Calculations on Ru₂BaO₆ (P3̄1m, no. 162) with HSE06 yield a volume of 14.6 Å³ per atom.
Calculations on Y7Cu3Te12 (P1) with phonons at Γ and the response to a field (r2SCAN+rVV10) yield a static dielectric constant used in AMSET of 17.0 and an effective polar optical phonon energy ħω_po of 22 meV.
Calculations on Br_Se in InAgP₂Se₆ (P3̄1c, no. 163) (in the growth that favours it most) with r2SCAN+rVV10 with HSE06 band edges yield an energy of formation for net charge +1 with the electron chemical potential at the VBM of 0.45 eV, an energy of formation for net charge 0 with the electron chemical potential at the VBM of 1.33 eV and an energy of formation for net charge -1 with the electron chemical potential at the VBM of 2.31 eV.
Calculations on holes in Au2SnF8 (P-1) with r2SCAN+SOC (remark: The undoped crystal's own electrons and holes change the coefficient by 10 μV/K or more up to 10¹⁸ per cm³ at 900 K, and the second set's often at heavier doping and lower temperature too. Those values hang on the gap, and on giving electrons and holes the same relaxation time. r2SCAN usually makes a gap too narrow. HSE06 gives these bands a gap of 3.03 eV; The holes are so heavy that they may hop rather than move in bands, which the calculation assumes) yield a thermoelectric power at 900 K and a carrier density of 1e+18 cm⁻³ of 868 uV/K, a thermoelectric power at 900 K and a carrier density of 1e+19 cm⁻³ of 708 uV/K, a thermoelectric power at 900 K and a carrier density of 1e+20 cm⁻³ of 510 uV/K and a thermoelectric power at 900 K and a carrier density of 1e+21 cm⁻³ of 311 uV/K.
With r2SCAN, we obtain for CaAgSe₂O₆ (C2/c, no. 15) a calculated lowest direct bandgap of 0.73 eV.
Calculations on SnPd₅Mn (P4/mmm, no. 123) with r2SCAN yield a mean Bader charge on manganese atoms of 0.97 e, a mean Bader charge on palladium atoms of -0.36 e and a mean Bader charge on tin atoms of 0.81 e.
Calculations on CB electrons in Al₂Sr₃Ge₂ (Immm, no. 71) with r2SCAN+SOC (remark: The undoped crystal's own electrons and holes change the coefficient by 10 μV/K or more up to 10²¹ per cm³ at 300 K, up to 10²¹ at 600 K and up to 10²¹ at 900 K, and the second set's often at heavier doping and lower temperature too. Those values hang on the overlap, and on giving electrons and holes the same relaxation time. r2SCAN can close a real gap. HSE06 gives these bands no gap) yield a thermoelectric power at 900 K and a carrier density of 1e+18 cm⁻³ of -8 uV/K, a thermoelectric power at 900 K and a carrier density of 1e+19 cm⁻³ of -8 uV/K, a thermoelectric power at 900 K and a carrier density of 1e+20 cm⁻³ of -8 uV/K and a thermoelectric power at 900 K and a carrier density of 1e+21 cm⁻³ of -6 uV/K.
Calculations on the Al (111)/Pt₂B (0001) interface with r2SCAN+rVV10 yield a work of separation of 3.87 J/m², a shortest nearest-neighbor distance across the interface of 2.45 Å and a work function difference (film minus the substrate) of -1.30 eV.
Calculations on Ga₅Ir₃Ca₂ (Ibam, no. 72) with r2SCAN yield an average interband contribution to Im(ε) in the 800–2500 nm range of 29.
Calculations on p-type conduction in RuScP (P6̄2m, no. 189) with HSE06+SOC yield a thermoelectric power at 300 K and a carrier density of 1e+18 cm⁻³ of -2 uV/K, a thermoelectric power at 300 K and a carrier density of 1e+19 cm⁻³ of -2 uV/K, a thermoelectric power at 300 K and a carrier density of 1e+20 cm⁻³ of -2 uV/K and a thermoelectric power at 300 K and a carrier density of 1e+21 cm⁻³ of -3 uV/K.
With r2SCAN, we obtain for Sc2HfTiRu2Co2 (P4mm) (1 + 1 superlattice) a total magnetic moment per atom of 0.10 Bohr magnetons per atom.
Calculations on CuZnPtFe (I4̄m2, no. 119) with PBEsol+DMFT yield a maximum dynamically screened moment of a d shell in the paramagnetic state of 2.401 Bohr magnetons and a maximum short-time (τ = 0) d-shell moment of 2.621 Bohr magnetons.
With r2SCAN, we obtain for Ta₄GeC₂ (Cmcm, no. 63) a reflectance at a wavelength of 450 nm of 50 %, a reflectance at a wavelength of 550 nm of 55 %, a reflectance at a wavelength of 633 nm of 56 % and a reflectance at a wavelength of 650 nm of 56 %.
Calculations on PdPtZr₆ (Pm3̄, no. 200) with LDA yield a formation enthalpy of -0.48 eV atom⁻¹.
Calculations on Ba₂TeSe₅ (Cm, no. 8) (at 300 K) with r2SCAN+rVV10 yield an intragranular κ_lat along the a axis (grain size 100 nm) of 0.60 W/mK, an intragrain lattice thermal conductivity along b for a grain size of 100 nm of 0.75 W/mK and a lattice thermal conductivity κL of an individual 100 nm crystallite along the c axis of 0.69 W/mK.
With PBEsol, we obtain for TiBaN₂ (P4/nmm, no. 129) a formation enthalpy of -1.42 eV atom⁻¹.
With rigid-ion Morse (force field), we obtain for ZrMg₂O₄ (Imma, no. 74) a Hill-averaged shear modulus GH of 61.00 GPa, an isotropic Young's modulus in the Voigt–Reuss–Hill (VRH) scheme of 160.5 GPa, a Poisson's ratio (Hill) of 0.316, a speed of sound (longitudinal, polycrystalline) of 7.503 km/s, an isotropic aggregate VS of 3.893 km/s and a θD from the mean sound velocity of 566.4 K.
With HSE06, we obtain for Co_Zn in AlZn₂CuTe₄ (I4̄2m, no. 121) an E(0/−) - E_VBM of 1.36 eV and an E_CBM - E(0/−) of 0.90 eV.
Calculations on v_Se in Al₂Cu₂Se₃S (C2, no. 5) (site 2a at 0 0.73 0, in the growth that favours it most) with r2SCAN with HSE06 band edges yield a ΔHf (EF = E_VBM + Eg/2) of 2.44 eV.
Calculations on the (001) surface of LiLa2HO3 (Immm) (ending in O over La) with r2SCAN yield a tensile surface stress τ averaged over in-plane directions of 4.2 N/m.
With r2SCAN+U, we obtain for Ba₃V₄P₆O₂₄ (P2₁, no. 4) an energy separation between the spin-up and spin-down valence band maxima of 1.75 eV and an energy of the other spin channel's band edge above the conduction band minimum of 1.26 eV.
With r2SCAN+U, we obtain for MnMgF₆ (R3̄, no. 148) a volume of 11.7 Å³ per atom.
Calculations on Zn₄PtSc (Pmma, no. 51) with r2SCAN yield a scandium electric field gradient (Vzz) of 3.31 ×10²¹ V/m², an asymmetry parameter of the electric field gradient at Sc of 0.67, an absolute value of eQV_zz/h at the scandium nucleus of 17.6 MHz and a frequency of the uppermost Sc NQR line of 3.59 MHz.
Calculations on sigma-Ni2P2O7 (P21/c) (at 600 K) with r2SCAN+U yield a heat-carrier mean free path (median) of 11 nm, a median speed of heat-carrying phonons of 3.6 km/s and a median heat-carrier lifetime of 2.3 ps.